DFT results

Within r2SCAN, La3FeSiS7 [P63] is found to have an average Bader volume per La atom of 20.7 Å3, an average Bader volume per Fe atom of 11.8 Å3, an average Bader volume per Si atom of 5.4 Å3 and an average Bader volume per S atom of 26.9 Å3.
SrAu4In5 [C2/m] was studied in r2SCAN, where its average Bader volume per Sr atom equals 20.0 Å3, its average Bader volume per Au atom equals 29.0 Å3 and its average Bader volume per In atom equals 23.0 Å3.
Within r2SCAN, hafnium diphosphide (HfP2) [P4/nmm] is found to have an average Bader volume per Hf atom of 12.3 Å3 and an average Bader volume per P atom of 18.5 Å3.
Ti4MoNi3 [Pmmm] was studied in r2SCAN, where its average Bader volume per Ti atom equals 10.2 Å3, its average Bader volume per Mo atom equals 19.9 Å3 and its average Bader volume per Ni atom equals 16.9 Å3.
β-tantalum hemihydride was studied in r2SCAN, where its average Bader volume per Ta atom equals 17.1 Å3 and its average Bader volume per H atom equals 4.5 Å3.
Within r2SCAN, Sr2LaPd [Cmcm] is found to have an average Bader volume per Sr atom of 27.2 Å3, an average Bader volume per La atom of 52.5 Å3 and an average Bader volume per Pd atom of 44.7 Å3.
Within r2SCAN, Sc7Ni2S2 [Imm2] is found to have an average Bader volume per Sc atom of 13.4 Å3, an average Bader volume per Ni atom of 30.2 Å3 and an average Bader volume per S atom of 25.6 Å3.
Within r2SCAN, Ti4Mo2Al3C3 [C2/c] is found to have an average Bader volume per Ti atom of 9.8 Å3, an average Bader volume per Mo atom of 16.6 Å3, an average Bader volume per Al atom of 18.5 Å3 and an average Bader volume per C atom of 11.2 Å3.
C15H14BrNO [P-1] was studied in r2SCAN+rVV10, where its average Bader volume per C atom equals 10.2 Å3, its average Bader volume per H atom equals 6.3 Å3, its average Bader volume per O atom equals 14.8 Å3, its average Bader volume per N atom equals 11.1 Å3 and its average Bader volume per Br atom equals 37.3 Å3.
Within r2SCAN, Mg2NiPdGe2 [Ibam] is found to have an average Bader volume per Mg atom of 6.5 Å3, an average Bader volume per Ni atom of 14.4 Å3, an average Bader volume per Pd atom of 19.9 Å3 and an average Bader volume per Ge atom of 26.3 Å3.
Within r2SCAN, TiRhSn [Cm] is found to have an average Bader volume per Ti atom of 11.2 Å3, an average Bader volume per Rh atom of 22.3 Å3 and an average Bader volume per Sn atom of 22.0 Å3.
Within r2SCAN, YSc3(BO3)4 [P-1] is found to have an average Bader volume per Y atom of 12.1 Å3, an average Bader volume per Sc atom of 8.5 Å3, an average Bader volume per B atom of 1.5 Å3 and an average Bader volume per O atom of 13.8 Å3.
ScWB4 [P6/mmm] was studied in r2SCAN, where its average Bader volume per Sc atom equals 9.2 Å3, its average Bader volume per W atom equals 12.1 Å3 and its average Bader volume per B atom equals 8.4 Å3.
ZnGaAlTe3Se [P1] was studied in r2SCAN+rVV10, where its average Bader volume per Zn atom equals 16.4 Å3, its average Bader volume per Ga atom equals 17.1 Å3, its average Bader volume per Al atom equals 7.9 Å3, its average Bader volume per Te atom equals 41.4 Å3 and its average Bader volume per Se atom equals 34.9 Å3.
CaYAuTe2Se [Cmcm] was studied in r2SCAN+rVV10, where its average Bader volume per Ca atom equals 14.9 Å3, its average Bader volume per Y atom equals 15.6 Å3, its average Bader volume per Au atom equals 24.8 Å3, its average Bader volume per Te atom equals 38.4 Å3 and its average Bader volume per Se atom equals 29.1 Å3.
Within r2SCAN, AgMg2NpO6 [R3] is found to have an average Bader volume per Ag atom of 16.7 Å3, an average Bader volume per Mg atom of 4.8 Å3, an average Bader volume per Np atom of 13.6 Å3 and an average Bader volume per O atom of 13.9 Å3.
Within r2SCAN+U, Mg30CoNbO32 [P4/mmm] is found to have an average Bader volume per Mg atom of 4.5 Å3, an average Bader volume per Co atom of 10.9 Å3, an average Bader volume per Nb atom of 11.7 Å3 and an average Bader volume per O atom of 14.0 Å3.
AcAl2 [P6/mmm] was studied in r2SCAN, where its average Bader volume per Ac atom equals 29.1 Å3 and its average Bader volume per Al atom equals 27.6 Å3.
Within r2SCAN, Fe3Ni2Ir4 [C2/m] is found to have an average Bader volume per Fe atom of 9.8 Å3, an average Bader volume per Ni atom of 11.2 Å3 and an average Bader volume per Ir atom of 16.0 Å3.
Within r2SCAN+rVV10, C3H7O2N [P-1] is found to have an average Bader volume per C atom of 7.1 Å3, an average Bader volume per H atom of 5.6 Å3, an average Bader volume per O atom of 15.6 Å3 and an average Bader volume per N atom of 17.1 Å3.
ScMg2Pt9 [P4/mmm] was studied in r2SCAN, where its average Bader volume per Sc atom equals 9.0 Å3, its average Bader volume per Mg atom equals 4.9 Å3 and its average Bader volume per Pt atom equals 18.4 Å3.
SrAuGa4 [Cmcm] was studied in r2SCAN, where its average Bader volume per Sr atom equals 18.1 Å3, its average Bader volume per Au atom equals 24.8 Å3 and its average Bader volume per Ga atom equals 19.8 Å3.
Within r2SCAN+rVV10, Tl2CuCdBr5 [Cmc21] is found to have an average Bader volume per Tl atom of 29.9 Å3, an average Bader volume per Cu atom of 15.6 Å3, an average Bader volume per Cd atom of 17.2 Å3 and an average Bader volume per Br atom of 33.5 Å3.
Within r2SCAN, V13Fe3 [Amm2] is found to have an average Bader volume per V atom of 12.0 Å3 and an average Bader volume per Fe atom of 15.6 Å3.
Within r2SCAN+rVV10, CaAu2Bi2 [P21/m] is found to have an average Bader volume per Ca atom of 15.3 Å3, an average Bader volume per Au atom of 27.7 Å3 and an average Bader volume per Bi atom of 31.5 Å3.
CsTiBr3 [C2/m] was studied in r2SCAN+U+rVV10, where its average Bader volume per Cs atom equals 38.4 Å3, its average Bader volume per Ti atom equals 12.4 Å3 and its average Bader volume per Br atom equals 36.8 Å3.
Within r2SCAN+rVV10, K2MnTe2 [Ibam] is found to have an average Bader volume per K atom of 23.6 Å3, an average Bader volume per Mn atom of 15.7 Å3 and an average Bader volume per Te atom of 57.1 Å3.
Within r2SCAN, BaSrYBiO6 [P222] is found to have an average Bader volume per Ba atom of 23.2 Å3, an average Bader volume per Sr atom of 17.6 Å3, an average Bader volume per Y atom of 11.9 Å3, an average Bader volume per Bi atom of 12.1 Å3 and an average Bader volume per O atom of 14.9 Å3.
Ag2ThF6 [Immm] was studied in r2SCAN, where its average Bader volume per Ag atom equals 19.6 Å3, its average Bader volume per Th atom equals 17.2 Å3 and its average Bader volume per F atom equals 14.0 Å3.
Within r2SCAN+rVV10, SnGe4Te5 [Immm] is found to have an average Bader volume per Sn atom of 23.9 Å3, an average Bader volume per Ge atom of 20.5 Å3 and an average Bader volume per Te atom of 33.4 Å3.
Within r2SCAN+rVV10, C13H12O2 [P-1] is found to have an average Bader volume per C atom of 10.1 Å3, an average Bader volume per H atom of 6.1 Å3 and an average Bader volume per O atom of 17.3 Å3.
Within r2SCAN, Y4MnS7 [Cm] is found to have an average Bader volume per Y atom of 14.4 Å3, an average Bader volume per Mn atom of 11.8 Å3 and an average Bader volume per S atom of 27.8 Å3.